First-principles data

Formula  Symmetry  Functional  Result
TaNb2S6H3  Cm  SCAN+rVV10  volume of the conventional unit cell 363.6 Å³; number of formula units Z 2
NbRh2Au  Pmmn  r2SCAN meta-GGA  volume of the unit cell 122.9 Å³; number of formula units Z 2; volume per atom 15.36 Å³
Ti₄CoSe₈  C2/m, No. 12  PET-OMat-S (machine-learned potential)  unit cell volume 521.2 Å³; number of atoms in the cell 26
Ti5B3Si2  C2/m  PET-MAD-S 1.6 (machine-learned potential)  cell volume V 268.3 Å³; number of atoms in the cell 20
Ca₆Te₂Se₃  C2/m, No. 12  DFT-LDA  volume of the unit cell 627.5 Å³; number of formula units Z 2
MgSi₃₀As₃₄  C2/m, No. 12  r2SCAN+rVV10  cell volume 2939 Å³; number of atoms in the cell 130
RuCuAl₄  I422, No. 97  DFT (PBE)  unit-cell volume (12 atoms) 186.1 Å³
K₂CoCl₄  P2₁/m, No. 11  r2SCAN+U+rVV10  unit cell volume 386.1 Å³; number of atoms in the cell 14; volume per atom 27.58 Å³